| compound | symmetry | method | result |
|---|---|---|---|
| SmNiSi (samarium nickel silicide) | I4₁md | HSE | unit cell volume 226.4 Å³; number of atoms in the cell 12 |
| Zr₃Rh₂AuAl₃ intermetallic | P-62m | PET-MAD-S 1.6 (machine-learned potential) | conventional cell volume (9 atoms) 158.5 Å³; volume per atom 17.61 Å³ |
| Zr2InN | R-3m | GGA-PBEsol | unit cell volume (hexagonal axes, 12 atoms) 204.5 Å³ |
| TaCoSi (tantalum cobalt silicide) | Cmcm | r²SCAN | unit cell volume 156.9 Å³; number of atoms in the cell 12 |
| LiYI4 | P-1 | rev-vdW-DF2 | unit cell volume (24 atoms) 878.0 Å³ |
| K₄ZnAs₂ (potassium zinc arsenide) | R-3m | GGA-PBEsol | volume of the conventional unit cell (hexagonal axes, 21 atoms) 748.4 Å³ |
| Mg₂Hg₂SSe₃ | P3m1 | LDA+SOC | cell volume (8 atoms) 204.6 Å³ |
| alpha-NaS | P-62m | GGA-PBEsol | cell volume (12 atoms) 264.6 Å³ |
| Ta₂CrPd₉ intermetallic | P4/mmm | r²SCAN | unit-cell volume (12 atoms) 182.6 Å³ |
| CeClF | P4₂/mmc | r2SCAN+U | volume of the conventional unit cell 164.8 Å³; number of formula units Z 2 |
| MgRh₂Zn₂ intermetallic | P4/mbm | r²SCAN | unit cell volume 145.3 Å³; number of formula units Z 2 |
| InAlSb₂ (indium aluminum antimonide) | R3m | DFT-LDA | unit cell volume (hexagonal axes) 743.7 Å³; number of formula units Z 6 |
| Pd5Au6Sn | Immm | r²SCAN | volume of the conventional unit cell (Z = 2) 399.8 Å³; volume per atom 16.66 Å³ |
| CdZrH₆ (cadmium zirconium hydride) | R-3m | PET-OMAD-S (machine-learned potential) | volume of the conventional unit cell (hexagonal axes) 176.6 Å³; number of atoms in the cell 24 |
| face-centered cubic tantalum | - | GGA-PBE | unit cell volume (4 atoms) 75.31 Å³; volume per atom 18.83 Å³ |
| CsAu₄ intermetallic | Fmmm | r²SCAN | cell volume V 668.2 Å³; number of formula units Z 4 |
| CaYB₂O₆ | R-3 | OFR2 | unit cell volume (hexagonal axes) 364.6 Å³; number of atoms in the cell 30 |
| HfTi₃Se (hafnium titanium selenide) | Pnma | r²SCAN | cell volume V 352.4 Å³; number of atoms in the cell 20 |
| Hg₃VO₂F₆ | R-3m | r2SCAN+U+rVV10 | cell volume V (hexagonal axes) 505.4 Å³; number of atoms in the cell 36 |
| Fe₆Pt₅Ni intermetallic | Immm | MACE-MPA-0 (machine-learned potential) | cell volume V 328.9 Å³; number of atoms in the cell 24; volume per atom 13.70 Å³ |
| KBa₂Mn₂As₃ (potassium barium manganese arsenide) | Cmcm | r²SCAN | unit cell volume (Z = 4) 892.5 Å³ |
| BiHg₄S₂Cl₅ | P2₁ | r2SCAN+rVV10 | unit cell volume 673.4 Å³; number of atoms in the cell 24; volume per atom 28.06 Å³ |
| Ta₂NbCN₂ | Pm | r2SCAN+SOC | unit cell volume (Z = 1) 69.97 Å³; volume per atom 11.66 Å³ |
| AlGa₃AsSb₃ | Pmm2 | r²SCAN | cell volume 218.4 Å³; number of formula units Z 1; volume per atom 27.30 Å³ |